First-principles data

## BFe3 (Pnma)
PBEsol+SOC results
total spin moment: 4.98 μB per formula unit